First-principles data

With GGA-PBEsol, we obtain for magnesium tantalum oxide (MgTa2O6) [C2/m, #12] a unit-cell volume of 221.9 Å³, a number of formula units Z of 2 and a volume per atom of 12.33 Å³.

With r²SCAN, we obtain for V3N2 [R-3c] a cell volume V (hexagonal axes) of 291.3 Å³ and a number of atoms in the cell of 30.

Calculations on LaNSeSr [Pca2_1, #29] with PET-OMat-S (machine-learned potential) yield a unit cell volume of 437.6 Å³ and a number of atoms in the cell of 16.

Calculations on Sr2PtIn3Ga4 intermetallic [P-4m2, #115] with r2SCAN+SOC yield a unit-cell volume (10 atoms) of 233.0 Å³ and a volume per atom of 23.30 Å³.

With GGA-PBEsol, we obtain for Cu2Ga3Al3 intermetallic [P-4m2, #115] a unit cell volume of 120.0 Å³ and a number of formula units Z of 1.

Calculations on stibnite Sb2S3 [Pnma] with r2SCAN+rVV10 yield a unit cell volume of 494.6 Å³, a number of atoms in the cell of 20 and a volume per atom of 24.73 Å³.

With r²SCAN, we obtain for Nb5Co2 intermetallic [I4/mmm, #139] a volume of the unit cell of 221.0 Å³, a number of atoms in the cell of 14 and a volume per atom of 15.78 Å³.

With r²SCAN, we obtain for Br3CdCl3KSb [P1, #1] a volume of the conventional unit cell of 298.7 Å³ and a number of atoms in the cell of 9.

With HSE, we obtain for MgAg2SiTe4 [I-42m] a unit cell volume of 501.4 Å³ and a number of formula units Z of 2.

Calculations on Rh5NiAl6 intermetallic [Cmmm, #65] with r²SCAN yield a unit cell volume of 312.3 Å³, a number of atoms in the cell of 24 and a volume per atom of 13.01 Å³.

With r²SCAN, we obtain for calcium cadmium vanadium oxide (CaCdVO4) [Cm, #8] a unit cell volume of 190.8 Å³ and a number of formula units Z of 2.

With r²SCAN, we obtain for strontium calcium cadmium oxide (SrCa3CdO5) [Cm, #8] a unit cell volume (Z = 2) of 285.2 Å³.

Calculations on CHf2N2Nb [I4mm, #107] with vdW-DF3-opt1 yield a unit-cell volume of 137.2 Å³, a number of atoms in the cell of 12 and a volume per atom of 11.43 Å³.

Calculations on Al4AsP3 [Pm-3m, #221] with GFN1-xTB (tight binding) yield a unit cell volume (8 atoms) of 135.6 Å³.

With r2SCAN+rVV10, we obtain for BaBi2Ge [I-42d, #122] a cell volume (16 atoms) of 573.3 Å³ and a volume per atom of 35.83 Å³.

With HSE, we obtain for sodium oxide (NaO3) [P2_1, #4] (remark: doubtful: it relaxed to a cell whose proportions differ from the given one's by over 8%) a conventional cell volume of 108.5 Å³ and a number of formula units Z of 2.

Calculations on CuSeTeV6 [P-6, #174] with SevenNet-l3i5 (machine-learned potential) (remark: doubtful: it relaxed to a cell whose proportions differ from the given one's by over 8%) yield a unit cell volume of 132.4 Å³ and a number of atoms in the cell of 9.

Calculations on V5Ag intermetallic [P2/m, #10] with PET-MAD-S 1.6 (machine-learned potential) yield a conventional cell volume of 83.76 Å³ and a number of atoms in the cell of 6.

With DFT-LDA, we obtain for nickel gold telluride (Ni2AuTe6) [P-31m, #162] a cell volume of 202.2 Å³ and a number of atoms in the cell of 9.

Calculations on lanthanum iridium gallium arsenide (La8Ir24Ga15As) [Cmm2, #35] with r²SCAN yield a unit-cell volume (Z = 2) of 1695 Å³ and a volume per atom of 17.66 Å³.

With r²SCAN, we obtain for CaLa2Zn2 intermetallic [P4/mbm, #127] a unit cell volume of 293.7 Å³ and a number of atoms in the cell of 10.

With PBEsol+U, we obtain for magnesium nickel oxide (Mg6NiO8) [Fm-3m, #225] a unit-cell volume of 575.2 Å³, a number of formula units Z of 4 and a volume per atom of 9.587 Å³.

With optPBE-vdW, we obtain for Li4Na2PSb [Pmm2, #25] a cell volume (8 atoms) of 166.1 Å³ and a volume per atom of 20.76 Å³.

With r2SCAN+rVV10, we obtain for Cu3FS [I-4, #82] a unit cell volume of 546.8 Å³ and a number of formula units Z of 8.

With r²SCAN, we obtain for Cu2AuSi [Pmmm] a volume of the conventional unit cell (Z = 1) of 53.88 Å³ and a volume per atom of 13.47 Å³.

Calculations on palladium nickel silicide (PdNi3Si4) [Pm, #6] with SevenNet-l3i5 (machine-learned potential) yield a cell volume of 103.1 Å³ and a number of atoms in the cell of 8.

With HSE, we obtain for calcium molybdenum oxide (Ca3MoO5) [Cc, #9] a cell volume V (Z = 4) of 472.7 Å³.

Calculations on BePdF6 [P-1] with r²SCAN yield a unit cell volume (16 atoms) of 189.8 Å³.

Calculations on Pb2CdSnTe4 [P4mm] with r2SCAN+SOC yield a unit-cell volume of 260.5 Å³ and a number of atoms in the cell of 8.

Calculations on barium silver oxide (BaAgO2) [P4/mmm, #123] with r²SCAN yield a unit cell volume of 66.96 Å³, a number of formula units Z of 1 and a volume per atom of 16.74 Å³.

Calculations on bismuth ruthenium oxide (BiRuO3) [R3c, #161] with MACE-MPA-0 (machine-learned potential) yield a unit cell volume (hexagonal axes, Z = 6) of 383.5 Å³.

With MACE-MPA-0 (machine-learned potential), we obtain for GeSiO4 [C2221] a cell volume V of 376.2 Å³ and a number of formula units Z of 4.